First-principles data

## Ni3Sn2Sb2 in C2/m, #12
PET-OMat-S (machine-learned potential) results
volume of the unit cell (Z = 2): 258.6 Å³